First-principles data

C8H2F4O4 [C2/m], at 4.5 GPa
functional: HSE06+BSE
lowest direct exciton binding energy: 2.655 eV
optical gap (lowest bright exciton): 3.280 eV
refractive index at 589 nm including excitonic effects: 1.794

HfCo2Zn [P4/mmm]
functional: DFT-r2SCAN
highest spin moment in any atom-centred sphere: 1.28 Bohr magnetons

CeAmPo6 [Amm2]
functional: r2SCAN+rVV10
spontaneous magnetization: 0.29 T
spin polarisation at the Fermi level: 62 %

cubic TiPtGe(110) covered by A15 Nb3Au(110)
functional: r2SCAN+rVV10
remark: this method failed a lab check: work of separation
work of interfacial separation: 3.97 J/m2

C4H6O6 [P21]
functional: r2SCAN+rVV10
average C Bader charge: 1.13 e
average H Bader charge: 0.47 e
average O Bader charge: -1.22 e

K3VBr6 [R-3c]
functional: r2SCAN+U+rVV10
vib. free energy (50 K): 19 meV per atom
vib. free energy (100 K): 12 meV per atom
vib. free energy (200 K): -17 meV per atom
vib. free energy (298 K): -57 meV per atom
vib. free energy (600 K): -226 meV per atom
vib. free energy (1000 K): -509 meV per atom

SrPt4Sn [F-43m]
functional: DFT-r2SCAN
cell volume per atom: 19.1 Å³ per atom

Na3BiNp2Se6 [C2/m]
functional: r2SCAN+rVV10
computed min. direct gap: 1.42 eV

Ti3Mo2Ru2 [R-3m]
functional: DFT-r2SCAN
computed bandgap energy: 0.00 eV

ordered MgTe0.8Se0.2 [P3m1]
functional: DFT-r2SCAN
r2SCAN-calculated gap in the absence of spin-orbit effects: 2.49 eV

PdSi3P2 [P1], hole carriers
functional: HSE06 + SOC
Seebeck coefficient S at T = 600 K and doping concentration 1e+18 cm⁻³: 181 uV/K
Seebeck coefficient S at T = 600 K and doping concentration 1e+19 cm⁻³: 375 uV/K
Seebeck coefficient S at T = 600 K and doping concentration 1e+20 cm⁻³: 203 uV/K
Seebeck coefficient S at T = 600 K and doping concentration 1e+21 cm⁻³: 76 uV/K

Cd7Se6Te [R3m], Va_Se (q = 0) (site 1 of 6), 42-atom cell
functional: DFT-r2SCAN
average outward relaxation of the first-neighbor shell around the defect: -0.324 angstrom
maximum atomic displacement in the host lattice: 0.851 angstrom